Calculated properties

Task: estimate the DFT (r2SCAN) result for hexagonal LiY3SiS7 in No. 173.
Answer: volumetric mass density 3.64 g/cm3 and energy of cohesion 5.19 eV per atom

Q: What does DFT-PBEsol give for iron replacing platinum (Fe_Pt) in cubic Hf6PtSn in No. 200 (1 in 4)?
A: The substitution energy is 3.01 eV.

Task: estimate the DFT (r2SCAN) result for monoclinic Ca2HoTaO6 in No. 14.
Answer: largest principal value of the r2SCAN BTE lattice thermal conductivity tensor at 300 K 3.40 W/m·K

Q: What does N12 give for tetragonal CdFeRh4Al2 in No. 123?
A: The density of states N(E) averaged over approximately E_F ± 0.2 eV is 0.295 states/eV per atom, the spin polarization P close to the Fermi level is -32.97 % and the maximum atom-resolved spin moment is 3.024 Bohr magnetons.

Task: estimate the DFT (r2SCAN) result for La2MgZn4Si3 in P-4m2.
Answer: atomic volume 19.2 Å³/atom

Task: estimate the r2SCAN+rVV10 result for orthorhombic Ga3AsSe3 in No. 25.
Answer: compression modulus 47 GPa

Task: estimate the r2SCAN with HSE06 band edges result for O vacancy in Pb(OH)I in Pnma.
Answer: zero-phonon transition energy for hole capture by the q = -2 defect 3.25 eV, Franck-Condon shift d_FC for capture of a hole by a center of charge -2 0.67 eV, average phonon energy for hole capture in charge state -2 36 meV, classical barrier for nonradiative hole capture in charge state -2 2.49 eV, photoluminescence peak energy for radiative recombination of a valence-band hole with the defect in charge state -2 2.58 eV and luminescence band width at 300 K for capture of a hole by the defect with charge -2 0.47 eV

Q: What does DFT (r2SCAN) give for a self-trapped electron in BiAl2S4 in P4/nnc?
A: The self-trapping energy E_ST is 0.44 eV, the level position below the CBM is 1.31 eV and the lattice distortion energy is 0.87 eV.

Q: What does r2SCAN+rVV10 give for triclinic C4H8N10O8 in No. 2 (at 6 GPa) (remark: doubtful)?
A: The electron band mass is 3.73 m_e.

Task: estimate the r2SCAN+rVV10 result for monoclinic Rb3CePu2S6 in No. 12.
Answer: electron band mass 15.00 m_e

Task: estimate the hybrid DFT (HSE06) result for carbon replacing antimony (C_Sb) in cubic TbPtSb in No. 216 (remark: 4f levels left out).
Answer: E(0/-) - E_VBM 0.01 eV and E_CBM - E(0/-) 0.80 eV

Task: estimate the hybrid DFT (HSE06) result for a complex of strontium replacing lanthanum and magnesium replacing aluminum (Sr_La–Mg_Al) in rhombohedral LaAlO3 (remark: a level of Mg_Al–Sr_La may be missing).
Answer: binding energy for Mg_Al^{0} + Sr_La^{0} -> (Mg_Al–Sr_La)^{0} (positive means attraction) 0.47 eV